DFT results

When hexagonal Al3RuTi2 [#194] is calculated with r²SCAN, the magnon bandwidth is 203 meV.
We ran r²SCAN on rhombohedral RhNi3S6 [#146] and found that its magnon bandwidth is 492 meV.